We ran PBEsol on hexagonal Al2MgB6 (space group P6/mmm) and found that its DOS within ~0.2 eV of EF is 0.093 states/eV per atom.
We ran LDA on rhombohedral Al4Ag3 (space group R-3m) and found that its ρ is 6.48 g cm⁻³, its signed distance to the hull of all other phases (positive above) is 32 meV/atom and its Fermi-level density of states is 0.29 per eV per atom.